DFT results

Task: estimate the DFT-r2SCAN result for ScMg3Ag2 intermetallic (space group Pmc21, #26).
Answer: CIELAB lightness L* 86, CIE a* 1, b* 2 and chroma C* 2

Q: What does DFT-PBEsol give for Li2Ni4As3P (space group Amm2, #38)?
A: The volume per atom is 14 A^3/atom.

Q: What does DFT-PBEsol give for potassium zirconium sulfide (KZrS2) (space group R-3m, #166)?
A: The Debye characteristic temperature from elastic data is 380.8 K.

Q: What does DFT-PBEsol give for NbWRhAl (space group P4mm)?
A: The lowest ω_opt(Γ) (< 0 if imaginary) is 95.04 1/cm.